r2SCAN+U gives FeAlF5 (space group Immm) a net magnetic moment of 0.00 μB/atom.
DFT-PBEsol gives the (100) surface plane of Ga3CuGd (space group I4mm) (6.1-Å-thick slab) a net magnetic moment of 1.42 μB/atom.
HSE12s gives Pt6CrW (space group Pmm2) a net magnetic moment of 0.00 μB/atom.
DFT-r2SCAN predicts that Ba8Zn2In3 (space group P2/m) has a net magnetic moment of 0.00 μB/atom.
DFT-HSE06 predicts that ZnPtMnTi (space group I-4m2) has a net magnetic moment of 0.00 μB/atom.
DFT-r2SCAN gives Ca2Fe3Al9 (space group C2/c) a net magnetic moment of 0.14 μB/atom.
DFT-r2SCAN predicts that Ga3AgAs2Se2 (space group C2) has a net magnetic moment of 0.00 μB/atom.
r2SCAN+U gives VNpCsCl6 (space group P312) a net magnetic moment of 0.78 μB/atom.
DFT-HSE06 gives SrBa3O4 (space group Pm-3m) a net magnetic moment of 0.00 μB/atom.
DFT-r2SCAN gives Ca3Fe2Si3O12 (space group Ia-3d) (remark: in its own antiferromagnetic order) a net magnetic moment of 0.00 μB/atom.
DFT-r2SCAN predicts that V2ThHgO8 (space group I-4m2) has a net magnetic moment of 0.00 μB/atom.
DFT-r2SCAN gives GaCuO3 (space group C2/m) a net magnetic moment of 0.00 μB/atom.
DFT-HSE06 predicts that SFMO (Sr2FeMoO6) (space group P4/mmm) (ordering with P4/mmm symmetry, 33% of pairs unlike) has a net magnetic moment of 0.46 μB/atom. In experiments on Sr2FeMoO6 (I4/m), the saturation moment per atom is 0.36 μB (low temperature).
PBEsol+SOC gives TiO3 (space group P6_322) (keeping the IrO3 lattice) (remark: doubtful: the run may have ended in a false, metastable or unconverged electronic or spin state) a net magnetic moment of 0.00 μB/atom.
DFT-r2SCAN gives La3Ru2Sn3 (space group Cmcm) a net magnetic moment of 0.00 μB/atom.
r2SCAN+rVV10 gives Ta2IrO7 (space group P1) a net magnetic moment of 0.00 μB/atom.